Calculated properties

When Ba2PdH4 in I4/mmm is calculated with DFT-r2SCAN, the unit-cell volume is 231.6 Å³, the number of formula units Z is 2 and the volume per atom is 16.54 Å³. We ran DFT-PBEsol on Ni₈Rh₄WNb₃ in I4/mmm and found that its unit cell volume is 405.2 Å³ and its number of formula units Z is 2. When Hg2P2Se6 in C2/c is calculated with r²SCAN+rVV10, the unit cell volume is 1019 Å³ and the number of atoms in the cell is 40. We ran PET-OMat-S (machine-learned potential) on PdCo₄Mn in P3m1 and found that its cell volume (6 atoms) is 69.94 Å³. We ran optB86b-vdW on C14 HfMn2 in P63/mmc and found that its cell volume is 164.9 Å³ and its number of atoms in the cell is 12. When AgCo₅Ti₄ in P4/mmm is calculated with DFT-r2SCAN, the conventional cell volume is 129.9 Å³ and the number of formula units Z is 1. When ZrHf₂GeO₈ in C222 is calculated with SevenNet-l3i5+D3(BJ) (machine-learned potential), the unit cell volume (Z = 2) is 319.2 Å³ and the volume per atom is 13.30 Å³. We ran SevenNet-0 (machine-learned potential) on Al₂Pt₂Ce in P4/nmm and found that its unit cell volume (Z = 2) is 189.8 Å³ and its volume per atom is 18.98 Å³.